First-principles data

We ran r2SCAN on Ca4IrBi [C2/c] and found that its magnetic moment is 0.20 μB/formula unit. We ran PBE0 on FeLa2NaO6 [R-3] (remark: other calculations of this phase find no net moment) and found that its total magnetic moment is 3.0 μB/formula unit. We ran PBEsol+SOC on Cu5Fe4 [I4/mmm] (remark: another spin order may be lower) and found that its magnetic moment per formula unit is 10.05 μB. We ran r2SCAN on RuBaSi [P4/nmm] and found that its total magnetic moment is 0.00 μB/formula unit. When MnFeSe2 [P-4m2] is calculated with r²SCAN+rVV10 (remark: other calculations of this phase find no net moment), the total magnetization per formula unit is 4.09 μ_B. We ran LDA on Bi5HgSr8 [I-4] and found that its magnetic moment per formula unit is 0.00 μB. When YAl(BO3)2 [Ibam] is calculated with r²SCAN+rVV10, the total magnetization per formula unit is 0.00 μ_B. When CuI [P4/nmm] is calculated with r²SCAN+rVV10, the net magnetic moment is 0.00 μB per formula unit. We ran r²SCAN+rVV10 on Ir2SrAs2 [P3_221] and found that its total spin moment is 0.00 μB per formula unit. When MnNb4O12 [P1] is calculated with r²SCAN+U, the net moment is 0.00 μB/formula unit. When Al2Mg15LiTe18 [P-1] is calculated with r2SCAN, the net moment per formula unit is 0.00 μB. We ran LDA on Co3Zr2Y [P4/mmm] (remark: doubtful) and found that its net magnetic moment is 0.00 μB/formula unit.